DFT results

At the MACE-MPA-0 (machine-learned potential) level, HfTa₂WC₄ (R3m) shows a cell volume V (hexagonal axes, Z = 6) of 538.4 Å³.
According to r2SCAN, VSCl (Pmmn) has a cell volume V of 127.9 Å³ and a number of formula units Z of 2.
According to PBE, lead diiodide (I4/mmm) has a cell volume V (Z = 2) of 260.6 Å³.
At the MACE-MPA-0 (machine-learned potential) level, Mn₂Ni₁₀AlGa₃ (Amm2) shows a cell volume V of 381.2 Å³ and a number of atoms in the cell of 32.
According to r2SCAN, BaTiO3 (Amm2) has a cell volume V of 130.2 Å³, a number of formula units Z of 2 and a volume per atom of 13.02 Å³.
According to r²SCANh, GdAg₇NbV₇O₈F₃₂ (P1) has a cell volume V (Z = 1) of 734.7 Å³.
At the SOGGA level, InAl₂NAs₂ (Imm2) shows a cell volume V (Z = 2) of 233.6 Å³.
According to MACE-MPA-0+D3(BJ) (machine-learned potential), Sn₃GeO₈ (I4̄2m) has a cell volume V (24 atoms) of 264.0 Å³.
At the PET-OMAD-S (machine-learned potential) level, WMoN₂ (Pmma) (remark: doubtful: the cells may differ in a second way, such as a distortion that only some of them made, so their differences needn't come from the stated change) shows a cell volume V of 79.03 Å³ and a number of formula units Z of 2.
At the SCAN level, MnFePdNi₉ (P4mm) shows a cell volume V of 132.8 Å³ and a number of atoms in the cell of 12.
At the r2SCAN level, Rh4Sn3As (R3) shows a cell volume V (hexagonal axes, Z = 3) of 405.8 Å³.
At the r2SCAN level, Sr₃Al₂ZrO₈ (P3̄m1) shows a cell volume V (Z = 1) of 195.0 Å³.
At the r2SCAN level, Na₃TlSiO₄ (P1̄) shows a cell volume V (Z = 2) of 257.4 Å³.
According to r²SCAN+rVV10, ZrSbAs (P2/m) has a cell volume V (72 atoms) of 1737 Å³.
At the PET-MAD-S 1.6 (machine-learned potential) level, Mg₁₀Al₃Cd (Cm) shows a cell volume V of 598.1 Å³ and a number of formula units Z of 2.
According to MACE-MPA-0 (machine-learned potential), La2Sc4Sb2S (Cm) has a cell volume V of 475.0 Å³, a number of atoms in the cell of 18 and a volume per atom of 26.39 Å³.
At the PET-OMat-S (machine-learned potential) level, tungsten mononitride (P6₃mc) shows a cell volume V (Z = 2) of 47.79 Å³ and a volume per atom of 11.95 Å³.
At the PET-OMat-S (machine-learned potential) level, MgZnC₂N₄ (P2/m) shows a cell volume V of 88.82 Å³ and a number of formula units Z of 1.
At the PBEsol level, NaCaCdP (F-43m) shows a cell volume V (Z = 4) of 358.6 Å³ and a volume per atom of 22.41 Å³.
According to rVV10, Hf₂CAs (R3m) has a cell volume V (hexagonal axes) of 196.1 Å³, a number of formula units Z of 3 and a volume per atom of 16.34 Å³.
At the PBE level, SrCaSn2O6 (P4/mmm) shows a cell volume V of 139.4 Å³ and a number of formula units Z of 1.
At the r²SCAN+D4 level, HClO (P41) shows a cell volume V of 235.8 Å³ and a number of atoms in the cell of 12.
According to r2SCAN, cesium sodium yttrium fluoride (Fm3̄m) has a cell volume V of 734.7 Å³ and a number of formula units Z of 4.
At the PBEsol level, HfTi3Si4 (Pm) shows a cell volume V of 120.8 Å³, a number of formula units Z of 1 and a volume per atom of 15.10 Å³.
At the HSE06+D3 level, BeZnAt4 (C2) shows a cell volume V of 497.8 Å³ and a number of formula units Z of 2.
At the PBE level, InBAs₂ (P4̄m2) shows a cell volume V (4 atoms) of 83.47 Å³.
At the PET-OMat-S (machine-learned potential) level, Ba₂BiTaS₆ (Fm3̄m) shows a cell volume V of 1084 Å³ and a number of formula units Z of 4.
According to r2SCAN, In₂Ti₅N₄ (R3̄m) has a cell volume V (hexagonal axes) of 409.9 Å³, a number of atoms in the cell of 33 and a volume per atom of 12.42 Å³.
According to r²SCAN+rVV10, β-SbO2 (C2/c) has a cell volume V (24 atoms) of 303.9 Å³.
According to r²SCAN+rVV10, Cs₂TaCl₆ (Fm3̄m) has a cell volume V of 1067 Å³ and a number of formula units Z of 4.
According to HSE06+D3, α-CO (P213) has a cell volume V of 176.4 Å³ and a number of formula units Z of 4.
At the r²SCAN+rVV10 level, BaPdGa₆ (P4/mmm) shows a cell volume V (Z = 1) of 159.3 Å³.